First-principles data

r²SCAN+rVV10 predicts that C20H10N4O2 (space group P-1, #2) has a unit-cell volume of 350.6 Å³ and a number of atoms in the cell of 36. spline MEAM (force field) gives Ti (space group Fm-3m) a unit-cell volume (4 atoms) of 71.30 Å³ and a volume per atom of 17.83 Å³. r²SCAN+rVV10 gives Cs3RbSc2Br9 (space group P-3m1, #164) a unit-cell volume (Z = 1) of 557.8 Å³. PET-OMat-S (machine-learned potential) gives Co4ZnGaN2 (space group P-6m2, #187) a unit-cell volume (Z = 1) of 83.17 Å³. WC gives MgSnSeTe (space group R3m, #160) a unit-cell volume (hexagonal axes) of 321.7 Å³ and a number of formula units Z of 3. LDA predicts that alpha-Sn (space group Fd-3m, #227) has a unit-cell volume of 271.3 Å³ and a number of atoms in the cell of 8. GGA-PBEsol predicts that delafossite CuAlO2 (space group R-3m) has a unit-cell volume (hexagonal axes, Z = 3) of 119.1 Å³. r²SCAN predicts that KCaCrO4F (space group C2/c, #15) has a unit-cell volume (Z = 4) of 526.1 Å³ and a volume per atom of 16.44 Å³. r²SCANh gives ilmenite-type ZnTiO3 a unit-cell volume (hexagonal axes) of 306.9 Å³ and a number of atoms in the cell of 30. r²SCAN gives GeSiC2 (space group P3m1, #156) a unit-cell volume of 44.44 Å³, a number of formula units Z of 1 and a volume per atom of 11.11 Å³. PET-OMat-S (machine-learned potential) gives CuPt-ordered InGaP2 (space group R3m) a unit-cell volume (hexagonal axes) of 283.8 Å³ and a number of atoms in the cell of 12. r²SCAN gives β-SrUO4 a unit-cell volume (24 atoms) of 358.6 Å³. GGA-PBEsol gives Ce3ZrO8 (space group C2/m, #12) a unit-cell volume (Z = 2) of 300.6 Å³. r²SCAN predicts that Co2NbTe6 (space group P6_3/mmc, #194) has a unit-cell volume of 448.9 Å³, a number of atoms in the cell of 18 and a volume per atom of 24.94 Å³. r²SCAN gives Ti3SiC (space group Cmcm, #63) a unit-cell volume (Z = 4) of 270.2 Å³. PET-OMat-S+D3(BJ) (machine-learned potential) predicts that Ag2CdGeS3Se (space group Cm, #8) has a unit-cell volume of 374.1 Å³, a number of atoms in the cell of 16 and a volume per atom of 23.38 Å³.